AgMnF6 (space group P-1, #2) by DFT (PBE) -> cell volume 112.4 Å³, number of formula units Z 1, volume per atom 14.05 Å³
Ca<sub>2</sub>LaGe<sub>4</sub> (space group Immm) by r2SCAN meta-GGA -> volume of the unit cell (14 atoms) 338.4 Å³